First-principles data

Q: What does r²SCAN give for Cu2ScLa (P4/mmm)?
A: The imaginary part of the interband dielectric function at 0.5 eV is 69, the imaginary part of the interband dielectric function at 0.75 eV is 55, the imaginary part of the interband dielectric function at 1 eV is 31, the imaginary part of the interband dielectric function at 1.25 eV is 16, the imaginary part of the interband dielectric function at 1.5 eV is 13 and the imaginary part of the interband dielectric function at 2 eV is 13.

Task: estimate the r²SCAN result for trigonal Mg$_7$Ag$_2$Ga intermetallic (No. 156).
Answer: imaginary part of the interband dielectric function at 0.5 eV 112, imaginary part of the interband dielectric function at 0.75 eV 47, imaginary part of the interband dielectric function at 1 eV 24, imaginary part of the interband dielectric function at 1.25 eV 17, imaginary part of the interband dielectric function at 1.5 eV 14 and imaginary part of the interband dielectric function at 2 eV 28

Task: estimate the r²SCAN result for orthorhombic ZrRhB$_4$ (zirconium rhodium boride) (No. 55).
Answer: imaginary part of the interband dielectric function at 0.5 eV 68, imaginary part of the interband dielectric function at 0.75 eV 51, imaginary part of the interband dielectric function at 1 eV 33, imaginary part of the interband dielectric function at 1.25 eV 29, imaginary part of the interband dielectric function at 1.5 eV 21 and imaginary part of the interband dielectric function at 2 eV 17

Task: estimate the r²SCAN result for trigonal Hf$_6$CN (No. 163).
Answer: imaginary part of the interband dielectric function at 3 eV 11 and imaginary part of the interband dielectric function at 5 eV 6.6

Q: What does r²SCAN give for tetragonal CoNi$_5$Zn$_4$ intermetallic (No. 123)?
A: The imaginary part of the interband dielectric function at 3 eV is 8.7 and the imaginary part of the interband dielectric function at 5 eV is 7.1.

Q: What does r²SCAN give for tetragonal ScGa$_5$Al intermetallic (No. 123)?
A: The imaginary part of the interband dielectric function at 0.5 eV is 109, the imaginary part of the interband dielectric function at 0.75 eV is 73, the imaginary part of the interband dielectric function at 1 eV is 54, the imaginary part of the interband dielectric function at 1.25 eV is 45, the imaginary part of the interband dielectric function at 1.5 eV is 34 and the imaginary part of the interband dielectric function at 2 eV is 21.

Q: What does r²SCAN give for tetragonal Al$_2$Cu$_2$PdNiHf$_2$ (No. 115)?
A: The imaginary part of the interband dielectric function at 0.5 eV is 14, the imaginary part of the interband dielectric function at 0.75 eV is 33, the imaginary part of the interband dielectric function at 1 eV is 39, the imaginary part of the interband dielectric function at 1.25 eV is 31, the imaginary part of the interband dielectric function at 1.5 eV is 24 and the imaginary part of the interband dielectric function at 2 eV is 13.

Q: What does r2SCAN+rVV10 give for Bi2AlBa2 (Ibam)?
A: The imaginary part of the interband dielectric function at 3 eV is 13 and the imaginary part of the interband dielectric function at 5 eV is 6.6.

Q: What does r2SCAN+rVV10 give for TaSe3 (P21/m)?
A: The imaginary part of the interband dielectric function at 0.5 eV is 10, the imaginary part of the interband dielectric function at 0.75 eV is 4.6, the imaginary part of the interband dielectric function at 1 eV is 6.6, the imaginary part of the interband dielectric function at 1.25 eV is 5.6, the imaginary part of the interband dielectric function at 1.5 eV is 7.3 and the imaginary part of the interband dielectric function at 2 eV is 5.3.

Q: What does r²SCAN give for MgHf2In5 (Pbam)?
A: The imaginary part of the interband dielectric function at 0.5 eV is 94, the imaginary part of the interband dielectric function at 0.75 eV is 44, the imaginary part of the interband dielectric function at 1 eV is 25, the imaginary part of the interband dielectric function at 1.25 eV is 17, the imaginary part of the interband dielectric function at 1.5 eV is 18 and the imaginary part of the interband dielectric function at 2 eV is 25.

Q: What does r²SCAN give for MgNi2In (P63/mmc)?
A: The imaginary part of the interband dielectric function at 0.5 eV is 30, the imaginary part of the interband dielectric function at 0.75 eV is 22, the imaginary part of the interband dielectric function at 1 eV is 20, the imaginary part of the interband dielectric function at 1.25 eV is 19, the imaginary part of the interband dielectric function at 1.5 eV is 15 and the imaginary part of the interband dielectric function at 2 eV is 11.

Q: What does r²SCAN give for tetragonal Mg$_6$CuAg intermetallic (No. 139)?
A: The imaginary part of the interband dielectric function at 0.5 eV is 26, the imaginary part of the interband dielectric function at 0.75 eV is 26, the imaginary part of the interband dielectric function at 1 eV is 60, the imaginary part of the interband dielectric function at 1.25 eV is 55, the imaginary part of the interband dielectric function at 1.5 eV is 33 and the imaginary part of the interband dielectric function at 2 eV is 18.